First-principles data

monoclinic CaTlI$_3$ (space group P2$_1$/m) by rVV10 => cell volume per atom 41.3 Å³ per atom
orthorhombic SrIn$_2$Se$_4$ (space group Fddd), Se$_{\mathrm{i}}$ by r2SCAN+rVV10 with HSE06 band edges (remark: further charges may be stable) => PL FWHM (300 K, hole capture, initial charge -2) 0.43 eV
rhombohedral AlB$_4$N$_4$P (space group R3m) by r²SCAN (remark: without LO-TO splitting) => ω$_{max}$(Γ) 1155 1/cm
Na6BeS4 (space group P63mc), at 300 K by r²SCAN => phonon thermal conductivity 2.0 W m⁻¹ K⁻¹, isotopically pure lattice thermal conductivity 2.0 W m⁻¹ K⁻¹, lattice thermal conductivity of a polycrystal with 100 nm grains 1.6 W m⁻¹ K⁻¹, lattice heat diffusivity 1.1 mm²/s, C$_V$ 1.88 MJ/(m³ K), anharmonic phonon linewidth as a percentage of phonon frequency (weighted by heat capacity) 2.6